PBEsol predicts that ordered Mg0.25Cd0.5Zn0.25Te in No. 82 has an elastic-constant Debye temperature T_D of 177.6 K.